First-principles data

Task: estimate the hybrid DFT (HSE06) result for Ba1 O5 Se2 (space group C2/c, No. 15).
Answer: calculated minimum direct band gap 4.47 eV and calculated band gap including spin-orbit coupling 4.33 eV

Task: estimate the HSE06 + spin-orbit coupling result for conduction electrons in β-Mg$_{2}$P$_{2}$O$_{7}$.
Answer: thermoelectric power at 900 K and a carrier density of 1e+18 cm⁻³ -539 μV/K, thermoelectric power at 900 K and a carrier density of 1e+19 cm⁻³ -342 μV/K and thermoelectric power at 900 K and a carrier density of 1e+20 cm⁻³ -159 μV/K

Q: What does DFT (r2SCAN) give for a (110) film of Ir4Zn5 (about 11 Å thick ({100} on the underlying cubic axes), with Li for the outermost Zn)?
A: The calculated energy band gap is 0.00 eV.

Task: estimate the DFT (r2SCAN) result for O4 Pd3 Sr1 (space group Pm$\bar{3}$n, No. 223).
Answer: λ$_{dip}$ (reflectance) 560 nm and reflectance at the dip 31 %

Q: What does r2SCAN with HSE06 band edges give for a P-site vacancy (V$_{\mathrm{P}}$) in Ga5 P3 Se3 (space group Pmm2, No. 25) (Wyckoff 1c, x = 0.5, y = 0, z = 0.75, in the chemical potential limit that most favors the defect) (remark: further charges may be stable)?
A: The defect formation energy at the valence band maximum (q = 0) is 2.88 eV, the defect formation energy at the valence band maximum (q = -1) is 3.24 eV, the defect formation energy at the valence band maximum (q = -2) is 4.70 eV and the defect formation energy at the valence band maximum (q = -3) is 6.18 eV.

Task: estimate the HSE12 result for the (110) surface of Co2P2O7 (space group C2/m) (10.0 Å film).
Answer: maximum atom-resolved spin moment 2.753 Bohr magnetons

Task: estimate the SOGGA result for Ba2 Fe1 O6 Ru1 (space group I4/mmm, No. 139) (remark: doubtful: the result may owe much to the strain of another method's geometry).
Answer: magnetic moment per atom 0.66 Bohr magnetons per atom

Q: What does SOGGA give for Pb1 Se1 Sn1 Te1 (space group P2/m, No. 10)?
A: The average volume per atom is 29.4 Å3/atom.

Task: estimate the DFT (r2SCAN) result for Ca2 O6 Sb1 Y1 (space group R$\bar{3}$, No. 148).
Answer: vibrational Helmholtz free energy at 50 K 62 meV per atom, vibrational Helmholtz free energy at 100 K 60 meV per atom, vibrational Helmholtz free energy at 200 K 51 meV per atom, vibrational Helmholtz free energy at 298 K 33 meV per atom, vibrational Helmholtz free energy at 600 K -57 meV per atom and vibrational Helmholtz free energy at 1000 K -233 meV per atom

Q: What does DFT (r2SCAN) give for Ni1 P3 Sr2 Zn2 (space group P6$_{3}$/mmc, No. 194)?
A: The free-carrier plasma frequency is 2.54 eV, the Fermi velocity v$_{F}$ (rms) is 4.25 ×10⁵ m/s, the product of resistivity and mean free path is 38.6 ×10⁻¹⁶ Ω m², the min. plasma freq. is 0.11 eV, the highest plasma frequency ω$_{p}$ in any direction is 3.11 eV and the resistivity–mean free path product along the best axis is 25.8 ×10⁻¹⁶ Ω m².

Q: What does DFT (r2SCAN) give for LiErO2 (space group P21/c) (at 300 K)?
A: The phononic part of the thermal conductivity for heat flow along the crystallographic a axis is 5.5 W/(m K), the lattice thermal conductivity along [010] is 5.8 W/(m K) and the lattice thermal conductivity along the c axis is 5.1 W/(m K).

Q: What does DFT (r2SCAN) give for Ba2 La1 O6 Ta1 (space group C2/m, No. 12)?
A: The frequency of the most intense IR-active phonon is 469 1/cm, the I$_{IR}$ of the strongest band is 1572 km/mol, the sum of IR intensities is 12159 km/mol and the highest LO frequency of the IR-active modes is 660 1/cm.